{"compound": "Cs4Au2PBi", "space_group": "Amm2", "method": "r2SCAN", "E_form [eV/atom]": -0.57}
{"compound": "tetragonal UGeO4", "space_group": "I4_1/amd, No. 141", "method": "r2SCAN+U", "E_form [eV/atom]": -2.80}
{"compound": "tetragonal NaCuIn2S4", "space_group": "I-4, No. 82", "method": "r2SCAN", "E_form [eV/atom]": -0.82}
{"compound": "cubic diarsenic tritelluride", "space_group": "Ia-3, No. 206", "measured": "As2Te3 (C2/m): formation enthalpy -9 kcal/mol, or -0.0781 eV/atom (298 K)", "method": "r2SCAN+D4", "E_form [eV/atom]": 0.09}
{"compound": "tetragonal Bi2Mn2O3S2", "space_group": "I-4m2, No. 119", "method": "r2SCAN+rVV10", "E_form [eV/atom]": -1.29}
{"compound": "tetragonal Zr2MnGa8", "space_group": "P4/mmm, No. 123", "method": "r2SCAN", "E_form [eV/atom]": -0.39}
{"compound": "tetragonal CuIn2BiSe2", "space_group": "I-4m2, No. 119", "method": "PET-OMat-S+D3(BJ) (machine-learned potential)", "E_form [eV/atom]": -0.15}
{"compound": "triclinic Al3V3Si2B2O16", "space_group": "P1, No. 1", "method": "HSE06", "E_form [eV/atom]": -2.79}
{"compound": "tetragonal Ca2PtSn", "space_group": "P4/mmm, No. 123", "method": "BLYP", "remark": "doubtful: it includes the strain energy of another functional's geometry", "E_form [eV/atom]": -0.87}
{"compound": "monoclinic Hg3HfS2Cl6", "space_group": "P2_1/c, No. 14", "method": "r2SCAN+rVV10", "E_form [eV/atom]": -1.27}
{"compound": "InGa3Sb4", "space_group": "P-4m2", "method": "MS2", "E_form [eV/atom]": -0.10}
{"compound": "tetragonal CuIn4AlTe8", "space_group": "P-42m, No. 111", "method": "mBEEF", "remark": "doubtful: it includes the strain energy of another functional's geometry", "E_form [eV/atom]": -0.42}